DFT results

## hexagonal tungsten phosphide [P-6m2]
DFT-PBEsol results
conventional cell volume (Z = 1): 28.56 Å³

## InNiSb [F-43m]
DFT-r2SCAN results
cell volume (Z = 4): 240.4 Å³
volume per atom: 20.04 Å³

## ZrTa3Pt2Ge4 [P1]
DFT-r2SCAN results
volume of the unit cell (Z = 1): 168.4 Å³

## tetragonal Sc5ZrRh4 [P4/mmm]
PET-OMat-S (machine-learned potential) results
unit cell volume: 182.1 Å³
number of atoms in the cell: 10

## hexagonal close-packed osmium
DFT-PBEsol results
unit-cell volume (2 atoms): 27.81 Å³

## rhombohedral BaCaBiSbO6 [R3]
MACE-MPA-0+D3(BJ) (machine-learned potential) results
unit cell volume (hexagonal axes): 454.3 Å³
number of atoms in the cell: 30

## zinc-blende ZnTe
DFT (LDA) results
cell volume V (Z = 4): 218.7 Å³

## rhombohedral Bi2MgI2 [R-3m]
r2SCAN+rVV10 results
conventional cell volume (hexagonal axes): 559.8 Å³
number of formula units Z: 3

## rhombohedral NiSnS3 [R3m]
DFT (LDA) results
unit cell volume (hexagonal axes, Z = 3): 258.1 Å³

## trigonal Al6P4AsSb [P3m1]
HISS results
unit cell volume: 264.1 Å³
number of atoms in the cell: 12

## fcc aluminum
DFT-PBE results
cell volume: 66.04 Å³
number of atoms in the cell: 4

## monoclinic Cu3SiTe [P2/c]
r2SCAN+rVV10 results
cell volume (40 atoms): 669.2 Å³

## tetragonal TiHfPd6 [P4/mmm]
DFT-PBEsol results
unit cell volume: 119.4 Å³
number of formula units Z: 1
volume per atom: 14.93 Å³

## orthorhombic AlB7N8 [Imm2]
GFN1-xTB (tight binding) results
remark: doubtful: it relaxed to a cell whose proportions differ from the given one's by over 8%
volume of the unit cell (Z = 2): 344.8 Å³

## tetragonal LiTlPb2 [P4/mmm]
DFT-r2SCAN results
unit-cell volume: 109.0 Å³
number of atoms in the cell: 4
volume per atom: 27.25 Å³

## BaSrFeH6 [F-43m]
DFT-PBEsol results
conventional cell volume (Z = 4): 438.0 Å³

## Ge5SSe3Te [I4mm]
DFT-r2SCAN results
volume of the conventional unit cell: 467.4 Å³
number of atoms in the cell: 20

## rhombohedral Y2PdZnO6 [R-3]
DFT-r2SCAN results
cell volume V (hexagonal axes): 348.7 Å³
number of atoms in the cell: 30
volume per atom: 11.62 Å³

## tetragonal Ru2NiAl3 [P4/mmm]
DFT-r2SCAN results
conventional cell volume: 76.92 Å³
number of atoms in the cell: 6

## tetragonal LaNiFeAl2 [P4/nmm]
DFT-PBEsol results
conventional cell volume: 171.6 Å³
number of formula units Z: 2

## tetragonal Cu2GaAlSe4 [I-4]
DFT-r2SCAN results
cell volume V: 347.4 Å³
number of formula units Z: 2
volume per atom: 21.71 Å³

## orthorhombic sodium cyanate [P212121]
DFT-PBE results
volume of the conventional unit cell: 276.2 Å³
number of formula units Z: 4

## tetragonal BaMg2LaCu [P4/mmm]
DFT-PBEsol results
volume of the unit cell: 147.8 Å³
number of formula units Z: 1

## rhombohedral Nb2RuPt3 [R-3m]
PET-OMat-S (machine-learned potential) results
conventional cell volume (hexagonal axes): 297.9 Å³
number of formula units Z: 3
volume per atom: 16.55 Å³